Calculations on HfZrNi2Cu2Al2 (P3m1) (1 + 1 superlattice) with vdW-DF-cx yield a density of electronic states g(E) within roughly 0.4 eV on either side of the Fermi level of 0.506 states/eV per atom.
With GGA-PBEsol, we obtain for La2Ni3GaGe4 (P-4m2) a density of electronic states g(E) within roughly 0.4 eV on either side of the Fermi level of 0.434 states/eV per atom.
With r²SCAN, we obtain for CoNi4Ru2Al4 (P3m1) a density of electronic states g(E) within roughly 0.4 eV on either side of the Fermi level of 0.655 states/eV per atom, a spin polarisation in the vicinity of the Fermi level of -28.78 % and a maximum local spin moment of 1.165 μ_B.
With GGA-PBEsol, we obtain for a neutral Fe vacancy (next to 6 Fe and 2 Pt) in Fe7Pt (Im-3m) (32-atom cell) a density of electronic states g(E) within roughly 0.4 eV on either side of the Fermi level of 0.875 states/eV per atom, a spin polarisation in the vicinity of the Fermi level of -14.24 %, a net magnetic moment of the simulation cell (spin only) of 71.35 μ_B and a maximum local spin moment of 2.668 μ_B.
Calculations on KPtF₆ (R3̄m, no. 166) with r²SCAN yield a density of electronic states g(E) within roughly 0.4 eV on either side of the Fermi level of 0.901 states/eV per atom.
Calculations on TiTaSi (P31m) with r²SCAN (remark: doubtful: the average over energy may be far from the value at the Fermi level itself, and can even change the other way) yield a density of electronic states g(E) within roughly 0.4 eV on either side of the Fermi level of 0.758 states/eV per atom.
Calculations on the point defect B_{C} (site 2 of 2) in TiMoC (R3m, no. 160) (site fraction 1/8) with r2SCAN+SOC yield a density of electronic states g(E) within roughly 0.4 eV on either side of the Fermi level of 0.709 states/eV per atom.
With r²SCAN, we obtain for a neutral Ba vacancy (site 2 of 2) in Ba3Sc2NbO9 (P-3m1) (30-atom cell) a density of electronic states g(E) within roughly 0.4 eV on either side of the Fermi level of 0.723 states/eV per atom.
With r²SCAN, we obtain for CaNb₂₃Au₈ (I4̄m2, no. 119) a density of electronic states g(E) within roughly 0.4 eV on either side of the Fermi level of 1.044 states/eV per atom.
Calculations on Ag₃In (C2/m, no. 12) with DFT-LDA yield a density of electronic states g(E) within roughly 0.4 eV on either side of the Fermi level of 0.309 states/eV per atom.
Calculations on VFePd₄ (Cmmm, no. 65) with GGA-PBEsol (remark: doubtful) yield a density of electronic states g(E) within roughly 0.4 eV on either side of the Fermi level of 0.794 states/eV per atom, a modulus of rigidity (Hill average) of 84.33 GPa, a Hill Young's modulus E_H of 221.3 GPa, a maximum local spin moment of 2.755 μ_B, a Voigt-Reuss-Hill Poisson ratio ν_VRH of 0.312 and an isotropic aggregate V_P of 5.369 km s⁻¹.
With r²SCAN, we obtain for ScTiZr₆Cu₄ (I4mm, no. 107) (under biaxial strain of +2.4% in the (001) plane, other dimensions fixed) a density of electronic states g(E) within roughly 0.4 eV on either side of the Fermi level of 0.758 states/eV per atom, a strain energy E_s of 15.50 meV atom⁻¹ and a mean in-plane normal stress in the tension-positive convention of 5.254 GPa.
Calculations on the point defect Sn_{Sb} (10-fold site) in Ni₅Sb₂ (P1̄, no. 2) (site fraction 1/8) with OFR2 yield a density of electronic states g(E) within roughly 0.4 eV on either side of the Fermi level of 0.764 states/eV per atom.
Calculations on TaNi₅ (P1̄, no. 2) with GGA-PBEsol yield a density of electronic states g(E) within roughly 0.4 eV on either side of the Fermi level of 0.921 states/eV per atom.
With r²SCAN, we obtain for the point defect Al_{Zn} in Mg₃AuZn₂ (P4/mmm, no. 123) (site fraction 1/8) a density of electronic states g(E) within roughly 0.4 eV on either side of the Fermi level of 0.274 states/eV per atom.
With r2SCAN+SOC, we obtain for NbAu₂Ga (Cmmm, no. 65) a density of electronic states g(E) within roughly 0.4 eV on either side of the Fermi level of 0.501 states/eV per atom.
With rev-vdW-DF2, we obtain for ZrScZn₄ (P6₃mc, no. 186) (using the ScAgZn₄ cell parameters) a density of electronic states g(E) within roughly 0.4 eV on either side of the Fermi level of 0.953 states/eV per atom.
With rev-vdW-DF2, we obtain for Zr4S5Se2Te (P3m1) a density of electronic states g(E) within roughly 0.4 eV on either side of the Fermi level of 0.244 states/eV per atom.
Calculations on BaPdRhGe2 (F222) (at 1.5 GPa) with optPBE-vdW yield a density of electronic states g(E) within roughly 0.4 eV on either side of the Fermi level of 0.575 states/eV per atom.
With GGA-PBEsol, we obtain for zinc-blende Sn₀.₅Ge₀.₅ a density of electronic states g(E) within roughly 0.4 eV on either side of the Fermi level of 0.071 states/eV per atom and a maximum zone-centre vibrational frequency of the computational cell of 227.3 cm^-1.
Calculations on the point defect Ta_{Ti} in Ti₂Ni₃Si₄ (P3̄m1, no. 164) (site fraction 1/8) with MS0 yield a density of electronic states g(E) within roughly 0.4 eV on either side of the Fermi level of 0.391 states/eV per atom.
With MGGAC, we obtain for TaMnIr2 (Pmmm) (at 2 GPa) (remark: not the ground state; doubtful: the run may have ended in a false, metastable or unconverged electronic or spin state) a density of electronic states g(E) within roughly 0.4 eV on either side of the Fermi level of 0.637 states/eV per atom, a spin polarisation in the vicinity of the Fermi level of 2.14 % and a maximum local spin moment of 3.304 μ_B.
Calculations on ordered MnAl₀.₅In₁.₅ (Fmmm, no. 69) with GGA-PBEsol yield a density of electronic states g(E) within roughly 0.4 eV on either side of the Fermi level of 0.638 states/eV per atom, a spin polarisation in the vicinity of the Fermi level of -20.21 %, a modulus of rigidity (Hill average) of 54.65 GPa, a Hill Young's modulus E_H of 135.1 GPa, a maximum zone-centre vibrational frequency of the computational cell of 303.0 cm^-1 and a maximum local spin moment of 2.167 μ_B.
Calculations on NbMoSi₄C₆ (Pmm2, no. 25) with GGA-PBEsol yield a density of electronic states g(E) within roughly 0.4 eV on either side of the Fermi level of 0.292 states/eV per atom.
Calculations on the point defect Ti_{Hf} in HfNi₂B₂ (I4/mmm, no. 139) (site fraction 1/5) with GGA-PBEsol yield a density of electronic states g(E) within roughly 0.4 eV on either side of the Fermi level of 0.548 states/eV per atom.
Calculations on Ba₄Rh₂AgAuN₂ (P4/mmm, no. 123) (P4/mmm ordered phase, 0% dissimilar pairs) with r²SCAN yield a density of electronic states g(E) within roughly 0.4 eV on either side of the Fermi level of 0.397 states/eV per atom and an energy difference ΔE with respect to the I4/mmm ordered configuration of -1.316 meV atom⁻¹.
Calculations on UWB₄ (Cmmm, no. 65) with MS0 yield a density of electronic states g(E) within roughly 0.4 eV on either side of the Fermi level of 0.749 states/eV per atom and a spin polarisation in the vicinity of the Fermi level of 16.60 %.
With HSE, we obtain for TiNi₂Pt₂ (P2/m, no. 10) (superlattice period 1 + 1) a density of electronic states g(E) within roughly 0.4 eV on either side of the Fermi level of 0.421 states/eV per atom, a spin polarisation in the vicinity of the Fermi level of -9.67 % and a maximum local spin moment of 1.428 μ_B.
Calculations on the point defect O_{N} in epsilon-Co₃N (site fraction 1/6) with HSE (remark: doubtful: the cell isn't fully relaxed) yield a density of electronic states g(E) within roughly 0.4 eV on either side of the Fermi level of 0.193 states/eV per atom, a spin polarisation in the vicinity of the Fermi level of -52.66 %, a net magnetic moment of the simulation cell (spin only) of 35.24 μ_B and a maximum local spin moment of 2.177 μ_B.
Calculations on LaYNi₂ (Pm, no. 6) with HSE yield a density of electronic states g(E) within roughly 0.4 eV on either side of the Fermi level of 0.549 states/eV per atom, a maximum zone-centre vibrational frequency of the computational cell of 156.8 cm^-1 and an energy relative to the composition-weighted average of LaNi and YNi in their Cmcm forms of 6.221 meV atom⁻¹.
Calculations on Si substituting for Co in C15 NbCo2 (Fd-3m) (1 in 16) with r²SCAN yield a density of electronic states g(E) within roughly 0.4 eV on either side of the Fermi level of 1.331 states/eV per atom.
With AM05, we obtain for the point defect P_{C} (site 1 of 8) in Zr₃NbSi₄C₈ (Pm, no. 6) (site fraction 1/16) a density of electronic states g(E) within roughly 0.4 eV on either side of the Fermi level of 0.279 states/eV per atom.